{"formula": "MnV3Cl8", "sg": "P-3m1", "xc": "r2SCAN+U+rVV10", "ΔH_f [eV atom⁻¹]": -1.6}
{"formula": "trigonal Ta4NbWC3", "sg": "P3m1", "xc": "r2SCAN meta-GGA", "ΔH_f [eV atom⁻¹]": -0.6}
{"formula": "monoclinic Ca3Th2PuAs6", "sg": "C2/m", "xc": "r2SCAN+rVV10", "ΔH_f [eV atom⁻¹]": -1.5}
{"formula": "hexagonal LiIr2Ga2Sn", "sg": "P6_3/mmc", "xc": "r2SCAN meta-GGA", "ΔH_f [eV atom⁻¹]": -0.4}
{"formula": "β-UO2(SO4)", "experimental value": "formation enthalpy = -1845.6 kJ/mol (β, 298.15 K, solution calorimetry)", "xc": "r2SCAN meta-GGA", "ΔH_f [eV atom⁻¹]": -2.3}
{"formula": "monoclinic MgPaBr6", "sg": "C2/m", "xc": "r2SCAN+rVV10", "ΔH_f [eV atom⁻¹]": -1.7}
{"formula": "hexagonal TbCuAl", "sg": "P-62m", "xc": "r2SCAN meta-GGA", "ΔH_f [eV atom⁻¹]": -0.5}
{"formula": "monoclinic Pt8AgAu", "sg": "P2/m", "xc": "r2SCAN+SOC", "ΔH_f [eV atom⁻¹]": 0.0}
{"formula": "orthorhombic LuFeO3", "sg": "Pnma", "xc": "r2SCAN+U", "ΔH_f [eV atom⁻¹]": -2.8}
{"formula": "Tl5Sb10As3S22", "sg": "P1", "xc": "r2SCAN+rVV10", "ΔH_f [eV atom⁻¹]": -0.3}
{"formula": "BaGa2Si4", "sg": "Cmc21", "case": "no spin", "xc": "r2SCAN meta-GGA", "ΔH_f [eV atom⁻¹]": -0.3}
{"formula": "monoclinic Ge5C3", "sg": "Cm", "xc": "DFT-LDA", "ΔH_f [eV atom⁻¹]": 0.6}
{"formula": "rhombohedral ScSbPo3", "sg": "R3m", "xc": "HSE06+D3", "ΔH_f [eV atom⁻¹]": -0.6}
{"formula": "tetragonal Gd2IrAl4Ge2", "sg": "I4/mmm", "xc": "r2SCAN meta-GGA", "ΔH_f [eV atom⁻¹]": -0.8}
{"formula": "orthorhombic Mn2FeZn", "sg": "Pmm2", "xc": "r2SCAN meta-GGA", "ΔH_f [eV atom⁻¹]": 0.0}
{"formula": "triclinic Cs2NaLi2Br5", "sg": "P1", "case": "P1-type ordering", "xc": "DFT (PBEsol)", "ΔH_f [eV atom⁻¹]": -1.8}
{"formula": "orthorhombic Ca2RhIrGe4", "sg": "Amm2", "xc": "r2SCAN meta-GGA", "ΔH_f [eV atom⁻¹]": -0.6}
{"formula": "tetragonal Sr2CoScPO3", "sg": "P4/nmm", "xc": "r2SCAN meta-GGA", "ΔH_f [eV atom⁻¹]": -2.6}
{"formula": "tetragonal CaAgPO4", "sg": "I-4", "xc": "r2SCAN+D3(BJ)", "ΔH_f [eV atom⁻¹]": -2.3}
{"formula": "rhombohedral Zr3P2SeI", "sg": "R3m", "xc": "r2SCAN+D4", "ΔH_f [eV atom⁻¹]": -1.5}
{"formula": "hexagonal ScPtSn", "sg": "P-62m", "xc": "DFT (PBEsol)", "ΔH_f [eV atom⁻¹]": -1.0}
{"formula": "cubic HfZrPd4", "sg": "F-43m", "xc": "DFT (PBEsol)", "ΔH_f [eV atom⁻¹]": -0.5}
{"formula": "trigonal NaLuTe2", "sg": "P-3m1", "xc": "r2SCAN meta-GGA", "ΔH_f [eV atom⁻¹]": -1.5}
{"formula": "Ti2Ni4CdGa", "sg": "P4/mmm", "xc": "AM05", "ΔH_f [eV atom⁻¹]": -0.3}